First-principles data

- SrEuTiO₄ (I4mm, No. 107): DFT (r2SCAN) Bader partial charge averaged over Sr sites 1.58 e, Bader partial charge averaged over Eu sites 1.67 e, Bader partial charge averaged over Ti sites 2.26 e, Bader partial charge averaged over O sites -1.38 e
- Ra₂LuAg₅S₆ (C2/m, No. 12): DFT (r2SCAN) main component Vzz of the EFG tensor at Ra -7.22 ×10²¹ V/m², asymmetry parameter η of the Ra EFG tensor 0.35, main component Vzz of the EFG tensor at Lu 7.49 ×10²¹ V/m², asymmetry parameter η of the Lu EFG tensor 0.31, absolute value of eQV_zz/h at the lutetium nucleus 632 MHz, Lu NQR frequency ν_NQR (highest line) 134 MHz
- Sc₃OsC₄ (C2/m, No. 12), electron carriers: r2SCAN+SOC (remark: The undoped crystal's own electrons and holes change the coefficient by 10 μV/K or more up to 10²¹ per cm³ at 300 K, up to 10²¹ at 600 K and up to 10²¹ at 900 K, and the second set's often at heavier doping and lower temperature too. Those values, of which some even have their sign reversed, hang on the overlap, and on giving electrons and holes the same relaxation time. r2SCAN can close a real gap. HSE06 gives these bands no gap) thermoelectric power (TEP) at room temperature with doping of 1e+18 per cubic centimetre 15 uV/K, thermoelectric power (TEP) at room temperature with doping of 1e+19 per cubic centimetre 15 uV/K, thermoelectric power (TEP) at room temperature with doping of 1e+20 per cubic centimetre 15 uV/K, thermoelectric power (TEP) at room temperature with doping of 1e+21 per cubic centimetre 13 uV/K
- HfAu₅Al (P4/mmm, No. 123), same cell size and shape as HfPt₅Al: DFT (PBEsol) density of states N(E) averaged over approximately EF ± 0.2 eV 0.563 states/eV per atom
- Pt₉AuAl₂ (P4/mmm, No. 123): DFT (r2SCAN) Fermi-level DOS projected onto Pt 5d orbitals (per eV per Pt atom) 0.94, Fermi-level DOS projected onto Au 5d orbitals (per eV per Au atom) 0.41, Fermi-level DOS projected onto Al 3p orbitals (per eV per Al atom) 0.11
- MnRu₂Zn (P4/mmm, No. 123): DFT (r2SCAN) absolute value of eQV_zz/h at the ruthenium nucleus 16.2 MHz, Ru NQR frequency ν_NQR (highest line) 4.85 MHz, main component Vzz of the EFG tensor at Zn 0.09 ×10²¹ V/m², asymmetry parameter η of the Zn EFG tensor 0.00, absolute value of eQV_zz/h at the zinc nucleus 0.258 MHz, Zn NQR frequency ν_NQR (highest line) 0.077 MHz
- Nb4AlC3 (P63/mmc), (10-11) surface, ending in Al (out of NbAl) over Nb (out of NbAl), Nb, C (out of NbC) and Nb: DFT (r2SCAN) work function Φ 4.3 eV
- LuNiGe₂ (Cmcm, No. 63): DFT (r2SCAN) interband contribution to ε2 at 0.5 eV 40, interband contribution to ε2 at 0.75 eV 39, interband contribution to ε2 at 1 eV 31, interband contribution to ε2 at 1.25 eV 22, interband contribution to ε2 at 1.5 eV 18, interband contribution to ε2 at 2 eV 16
- RbSbO₂ (C2/c, No. 15): hybrid DFT (HSE06) theoretical VBM–CBM gap 3.2 eV
- La₂Ti₂SiO₉ (C2/m, No. 12), Si-site P, optimal growth conditions for forming the defect: r2SCAN with HSE06 band edges (remark: further charges may be stable) defect formation enthalpy with the Fermi energy at midgap -1.32 eV
- CsHgPuSe₃ (Cmcm, No. 63): r2SCAN+rVV10 Nv at room temperature 2.3e+19 per cm³, energy offset ΔE to the next same-spin valence band 0.06 eV, splitting between the highest spin-up and highest spin-down valence states 1.17 eV
- Y3ZnGa2 (P4/mmm): DFT (r2SCAN) rigidity modulus 41.8 GPa, modulus of elasticity 105 GPa, Poisson's ratio ν 0.25, mass per unit volume 5.76 g cm⁻³, modulus of hydrostatic compression 69.7 GPa, universal anisotropy index (5G_V/GR + KV/KR − 6) 0.79